Ba2Cu4Te4O11Cl4 (space group P-1) was studied in r2SCAN, where its heat of formation equals -1.4 eV/atom.
Within r2SCAN, CoIr4Al5 (space group P4/mmm) is found to have an elastic constant C11 of 415 GPa, an elastic constant C12 of 146 GPa, an elastic constant C13 of 162 GPa, an elastic constant C33 of 340 GPa, an elastic constant C44 of 146 GPa and an elastic constant C66 of 146 GPa.
C8H2O4F4·2H2O (space group P2_1/c) was studied in r2SCAN+rVV10, where its distance to the convex hull equals 213 meV/atom, its atomization energy per atom equals 4.94 eV/atom and its D_calc equals 2.00 g/cm^3.
Within r2SCAN, La2Rh3PtGa4 (space group P-4m2) is found to have a compression modulus of 127 GPa.
Within r2SCAN, LiAu5 (space group P6/mmm) is found to have a G-modulus of 28 GPa and an E-modulus of 77 GPa.
Within PET-OMat-S (machine-learned potential), CsRb2Ag3P2 (space group R-3m) is found to have a compression modulus of 18 GPa.
Within r2SCAN+U, murdochite-type Mg6MnO8 (100) (top layer O, then Mg4O2 and, on the other side, top layer Mg2MnO4, then O) is found to have a surface energy averaged over both terminations of 1.15 J/m^2, an occupied surface-state level above the bulk VBM of 0.39 eV, an unoccupied surface-state position below the conduction band edge of 0.71 eV and a mean tensile surface stress averaged over in-plane directions of 2.4 N/m.
BaGaF6 (space group R-3m) was studied in r2SCAN, where its unscreened Drude plasma energy equals 0.81 eV, its minimum principal-axis bare plasma energy ħω_p,min equals 0.33 eV, its lowest bulk plasmon energy equals 1.65 eV, its width of the transparent region above the plasmon frequency equals 7.70 eV, its solar absorptivity of the opaque material equals 81 % and its VLT (10 nm film) equals 99 %.